Calculated properties

- monoclinic K$_{2}$Os$_{3}$O$_{5}$Cl$_{7}$ in C2/c, monoclinic, 189Os Mössbauer spectrum: DFT (r2SCAN) mean isomer shift against a source of ¹⁸⁹Ir 0.15 mm/s